First-principles data

Ag₃ZnIn₂ (C2/c, monoclinic); DFT (r2SCAN); Ag 4d orbital occupancy per atom 9.8; band center ε_4d − EF of occupied Ag states -5.21 eV; Zn 3d orbital occupancy per atom 10; band center ε_3d − EF of occupied Zn states -7.80 eV; In 5s orbital occupancy per atom 1.4; band center ε_5s − EF of occupied In states -5.67 eV